Simulation summary

| Crystal | Space group | Theory | Remark | Result |
|---|---|---|---|---|
| HfMnO6Sr2 | I4/m, no. 87 | r2SCAN+U | - | unit-cell volume (Z = 2) 245.4 Å³ |
| AuSb2 | Fm-3m, no. 225 | r2SCAN+D4 | - | unit-cell volume (12 atoms) 315.2 Å³; volume per atom 26.27 Å³ |
| Ag4ScY | Cmmm, no. 65 | r2SCAN+rVV10 | - | unit-cell volume (Z = 2) 235.1 Å³ |
| MgO2Sn | P21/m, no. 11 | PET-MAD-S 1.6+D3(BJ) (machine-learned potential) | - | unit-cell volume 125.2 Å³; number of atoms in the cell 8 |
| Ta2V3W | R-3m, no. 166 | PET-OMAD-S (machine-learned potential) | - | unit-cell volume (hexagonal axes) 273.8 Å³; number of atoms in the cell 18 |
| Cs7Th6Cl31 | R-3 | r2SCAN+rVV10 | - | unit-cell volume (hexagonal axes) 3905 Å³; number of formula units Z 3 |
| AlCTi2 MAX phase | - | GGA-PBE | - | unit-cell volume (Z = 2) 111.9 Å³ |
| Br6CsMnY | P312, no. 149 | HSE | - | unit-cell volume 363.8 Å³; number of formula units Z 1; volume per atom 40.42 Å³ |
| Cu2F8NaYb | I422, no. 97 | r²SCAN | - | unit-cell volume 288.0 Å³; number of atoms in the cell 24 |
| TiMoN2 | Pmm2 | SevenNet-l3i5 (machine-learned potential) | - | unit-cell volume 40.84 Å³; number of formula units Z 1 |
| O6Pd2Ti | Pnnm, no. 58 | r²SCAN | - | unit-cell volume 189.7 Å³; number of atoms in the cell 18 |
| MnOs5V4 | Amm2, no. 38 | r²SCAN | - | unit-cell volume 268.5 Å³; number of atoms in the cell 20; volume per atom 13.42 Å³ |
| CsCaInS3 | Cmcm | r2SCAN+rVV10 | - | unit-cell volume (Z = 4) 707.8 Å³ |
| Al2CoNTa3 | Fd-3m, no. 227 | r²SCAN | - | unit-cell volume (112 atoms) 1512 Å³ |
| P4TlY3Zn | P-43m, no. 215 | PET-OMAD-S (machine-learned potential) | - | unit-cell volume 260.9 Å³; number of formula units Z 1 |
| AgGeLi2 | Fm-3m, no. 225 | DFT-LDA | - | unit-cell volume (16 atoms) 222.7 Å³ |
| Pt2Sr | Fd-3m, no. 227 | r²SCAN | - | unit-cell volume (Z = 8) 478.3 Å³ |
| Rb4NaPu3O8 | C2/m | r2SCAN+U | - | unit-cell volume 571.2 Å³; number of formula units Z 2 |
| InAsTe3 | C2/m | r²SCAN | - | unit-cell volume (20 atoms) 672.6 Å³ |
| Ag8Ge8IrP24Si7 | Cm, no. 8 | r²SCAN | - | unit-cell volume 1929 Å³; number of formula units Z 2; volume per atom 20.09 Å³ |
| Li5Ni3O8 | P2/c | r²SCAN | - | unit-cell volume 255.7 Å³; number of formula units Z 2; volume per atom 7.990 Å³ |
| Al5N4Sb | I-4m2, no. 119 | r²SCAN | - | unit-cell volume 270.4 Å³; number of formula units Z 2 |
| RbKCl2F12 | R-3 | r²SCAN | - | unit-cell volume (hexagonal axes) 692.6 Å³; number of atoms in the cell 48 |
| CaO4Sr | C2/m, no. 12 | r2SCAN+D4 | doubtful: it relaxed to a cell whose proportions differ from the given one's by over 8% | unit-cell volume (12 atoms) 163.0 Å³; volume per atom 13.58 Å³ |
| Al3Ir2Li3 | R3m, no. 160 | r²SCAN | - | unit-cell volume (hexagonal axes) 321.4 Å³; number of atoms in the cell 24 |
| Ag2H6LiRh | Fm-3m, no. 225 | PET-OMAD-S (machine-learned potential) | - | unit-cell volume 330.2 Å³; number of formula units Z 4; volume per atom 8.256 Å³ |
| Nb2O10TaV | Pm, no. 6 | PET-OMAD-S+D3(BJ) (machine-learned potential) | - | unit-cell volume 158.5 Å³; number of atoms in the cell 14; volume per atom 11.32 Å³ |
| C6H8Cl2N2Pd | P2/c, no. 13 | r2SCAN+rVV10 | - | unit-cell volume 422.9 Å³; number of formula units Z 2 |
| TaVN2 | Pmma | MACE-MPA-0 (machine-learned potential) | - | unit-cell volume 79.84 Å³; number of formula units Z 2 |
| AsMg2MnO6 | P1, no. 1 | r2SCAN+U | - | unit-cell volume 98.10 Å³; number of formula units Z 1 |
| Al6CoNiTa4 | P2/m, no. 10 | BEEF-vdW | - | unit-cell volume (Z = 1) 178.2 Å³; volume per atom 14.85 Å³ |
| BaFrP | R-3m, no. 166 | r2SCAN+rVV10 | - | unit-cell volume (hexagonal axes, Z = 6) 786.6 Å³ |